First-principles data

| Formula | Space group | Theory | Result |
|---|---|---|---|
| Ba₃La₃As₂PSe₃ | Cm | MACE-MPA-0 (machine-learned potential) | volume of the conventional unit cell (Z = 2) 792.0 Å³ |
| Ba₂PtNiS₆ | Fm3̄m | r2SCAN meta-GGA | conventional cell volume (40 atoms) 854.3 Å³ |
| CeMnGe | P4/nmm | HSE06 hybrid DFT | volume of the unit cell (Z = 2) 114.3 Å³ |
| V₄Mn | I4/m | r2SCAN meta-GGA | conventional cell volume 125.7 Å³; number of formula units Z 2; volume per atom 12.57 Å³ |